Simulation summary

orthorhombic CsPbBr3 (space group Pnma) | PBE0 | isotropic shear modulus 6.98 GPa | isotropic Young's modulus 18.5 GPa | isotropic Poisson's ratio 0.328 | elastic constant C11 28.5 GPa | elastic constant C12 10.6 GPa | elastic constant C13 16.8 GPa [observed: Young's modulus 15.8 GPa]